GGA-PBE gives orthorhombic Pt2Mo (space group #71) a conventional cell volume of 92.34 Å³ and a number of atoms in the cell of 6.

r²SCAN predicts that triclinic AlMgSi10BO24 (space group #1) has a volume of the unit cell (37 atoms) of 764.0 Å³ and a volume per atom of 20.65 Å³.

GGA-PBEsol gives rhombohedral ZnGeN2 (space group #166) a unit-cell volume (hexagonal axes) of 114.0 Å³, a number of formula units Z of 3 and a volume per atom of 9.499 Å³.

LDA predicts that cubic AlCuAuZr (space group #216) has a volume of the unit cell of 254.6 Å³ and a number of formula units Z of 4.

PET-MAD-S 1.6+D3(BJ) (machine-learned potential) predicts that tetragonal SnSiS4 (space group #115) has a unit-cell volume (6 atoms) of 139.6 Å³ and a volume per atom of 23.26 Å³.

GGA-PBEsol predicts that monoclinic Sn2ZnCdCs4 (space group #12) has a volume of the conventional unit cell of 685.8 Å³, a number of formula units Z of 2 and a volume per atom of 42.86 Å³.

GGA-PBE gives marcasite RuP2 a unit cell volume (Z = 2) of 89.36 Å³ and a volume per atom of 14.89 Å³.

HSE06 predicts that orthorhombic MoSrO4 (space group #63) has a volume of the conventional unit cell (Z = 4) of 404.3 Å³.